First-principles data

Be₂AsN₃ (Imm2, #44), (101) surface plane by r²SCAN (remark: may be polar) -> surface energy 2.19 J/m²
Ca₆La₄Fe₄Nb₄As₃PN₁₂S₂ (Amm2, #38), (001) surface plane, without spin polarization by GGA-PBEsol -> surface energy 0.64 J/m²
KAgSnTe₂ (Pnma, #62), (201) surface plane by r2SCAN+rVV10 -> surface energy 0.31 J/m²
KTl₂ScF₆ (Fm3̄m, #225), (110) surface plane by r²SCAN (remark: perhaps lowered by a distortion) -> surface energy 0.24 J/m²
Sr₃Ga₂O₆ (R3̄, #148), (0001) surface plane by r²SCAN -> surface energy 0.95 J/m²
Mg₂CdHgSe₄ (P3m1, #156), (112̄0) surface plane, 6.4 Å slab by r²SCAN -> surface energy 0.39 J/m²
Heusler MgNi₂In (Fm3̄m, #225), (110) surface plane, 8.6 Å slab by DFT-LDA -> surface energy 1.57 J/m²
zinc-blende CdSe (F4̄3m, #216), (331) surface plane by r2SCAN+rVV10 (remark: may be polar) -> surface energy 0.64 J/m²
alpha-AgGaO2 (R-3m), (01-12) surface by r²SCAN -> surface energy 0.82 J/m²
LiZn2AlSe4 (I-42m), (101) surface by r²SCAN -> surface energy 0.51 J/m²
BaCu4As3 (P4/mmm), (101) surface by r²SCAN -> surface energy 0.67 J/m²
CrP2 (C2/m), (001) surface, ending in P over Cr by r²SCAN -> surface energy 1.58 J/m²